Calculated properties

Formula & Symmetry & Case & Theory & Remark & Result \\
\hline
BaCaCd2Sn2P4 & R3m & (0001) surface & DFT (r2SCAN) & - & surface energy σ 0.23 J/m^2 \\
LaFBr$_2$ & P6$_3$/mmc, No. 194 & - & PBEsol+D3(BJ) & doubtful: it relaxed to a cell whose proportions differ from the given one's by over 8% & wavenumber of the lowest-lying optical phonon at the Brillouin zone centre (negative if imaginary) 34.29 cm⁻¹ \\